Simulation summary

| compound | symmetry | functional | result |
|---|---|---|---|
| Ba₂PtInO₆ | Fm3̄m, cubic | r²SCAN | shear elastic modulus 80.2 GPa; Young modulus 205 GPa; Poisson's ratio 0.28; mass density 8.08 g/cm3; bulk modulus (K) 154 GPa; A_U 0.04 |
| NiZn₂In | Cmcm, orthorhombic | r²SCAN | shear elastic modulus 33.1 GPa; Young modulus 88.1 GPa; Poisson's ratio 0.33; mass density 8.05 g/cm3; bulk modulus (K) 87.3 GPa; A_U 2.0 |
| Ti₂Ta₂C₃ | C2/m, monoclinic | r²SCAN | shear elastic modulus 142 GPa; Young modulus 355 GPa; Poisson's ratio 0.25; mass density 9.82 g/cm3; bulk modulus (K) 231 GPa; A_U 0.20 |
| Ta₄Nb₂W₃ | P3̄m1, trigonal | r²SCAN | shear elastic modulus 63.6 GPa; Young modulus 175 GPa; Poisson's ratio 0.37; mass density 15.7 g/cm3; bulk modulus (K) 230 GPa; A_U 0.26 |
| SrTiNiAs₂ | I4̄m2, tetragonal | r²SCAN | shear elastic modulus 30.3 GPa; Young modulus 79.6 GPa; Poisson's ratio 0.31; mass density 5.62 g/cm3; bulk modulus (K) 70.1 GPa; A_U 0.41 |
| NbFeRuAl | F4̄3m, cubic | r²SCAN | shear elastic modulus 135 GPa; Young modulus 341 GPa; Poisson's ratio 0.26; mass density 8.38 g/cm3; bulk modulus (K) 235 GPa; A_U 0.00 |
| SrLa₂Sn₉ | P4/mmm, tetragonal | r²SCAN | shear elastic modulus 27.7 GPa; Young modulus 71.0 GPa; Poisson's ratio 0.28; mass density 7.12 g/cm3; bulk modulus (K) 54.6 GPa; A_U 0.36 |
| TiFe₇ | Im3̄m, cubic | r²SCAN | shear elastic modulus 43 GPa |
| CoNiAs | Amm2, orthorhombic | r²SCAN | shear elastic modulus 52.0 GPa; Young modulus 140 GPa; Poisson's ratio 0.35; mass density 8.73 g/cm3; bulk modulus (K) 154 GPa; A_U 0.15 |
| Ag₄SbSe₅ | I4/m, tetragonal | r²SCAN | shear elastic modulus 24 GPa; Young modulus 64 GPa |
| Pd₂PtAs | Cmcm, orthorhombic | r²SCAN | shear elastic modulus 27.0 GPa; Young modulus 77.0 GPa; Poisson's ratio 0.43; mass density 12.9 g/cm3; bulk modulus (K) 169 GPa; A_U 1.5 |
| Hf2MoRu | P4/mmm | r²SCAN | shear elastic modulus 82.0 GPa; Young modulus 215 GPa; Poisson's ratio 0.31; mass density 13.2 g/cm3; bulk modulus (K) 188 GPa; A_U 0.05 |